Simulation summary

orthorhombic BaPtIn (Pnma) by r2SCAN+rVV10 => net spin moment 0.00 μB/atom
Mg3Se2S (P-3m1) by r2SCAN+rVV10 => net spin moment 0.00 μB/atom
TeF4 (P212121) by r2SCAN+rVV10 => net spin moment 0.00 μB/atom
tetragonal Pd₅AlSi (P4/mmm) by r2SCAN => net spin moment 0.00 μB/atom
trigonal Au₃Cd₂In (P-3m1) by PBEsol => net spin moment 0.00 μB/atom
monoclinic Rb₂GdScO₄ (P2/m) by r2SCAN+rVV10 => net spin moment 0.00 μB/atom
tetragonal NiRh₂Zn (P4/mmm) by r2SCAN => net spin moment 0.00 μB/atom
RbH (P63/mmc) by r2SCAN => net spin moment 0.00 μB/atom
tetragonal Be₂TeS (I-42d) by r2SCAN => net spin moment 0.00 μB/atom
orthorhombic IrCo₃Ni₂ (Amm2) by PBEsol => net spin moment 1.10 μB/atom
tetragonal SrCoGe (P4/nmm) by r2SCAN+rVV10 => net spin moment 0.00 μB/atom
Fe5Al3 (Im-3m), +2% biaxial strain in the (001) plane, other dimensions held by LDA => net spin moment 0.54 μB/atom
Nd2Pd2O5 (P42/m) by HSE06 (remark: 4f moments left out) => net spin moment 0.00 μB/atom
monoclinic Mn₄SnO₈ (C2/m) by r2SCAN+U => net spin moment 0.00 μB/atom
orthorhombic La₂TbTiO₆ (Pmmm) by r2SCAN+U (remark: 4f moments left out) => net spin moment 0.00 μB/atom
tetragonal TiAuAg₂ (I4/mmm) by AM05+SOC => net spin moment 0.05 μB/atom